Computed values

compound & space group & theory & result \\
\hline
SrHg12Cd11O24 & C2/m & r2SCANh & unit-cell volume (Z = 2) 1569 Å³ \\
orthorhombic TiAgNaRb$_{2}$Se$_{4}$ & C222, #21 & DFT (LDA) & unit cell volume (Z = 2) 518.0 Å³; volume per atom 28.78 Å³ \\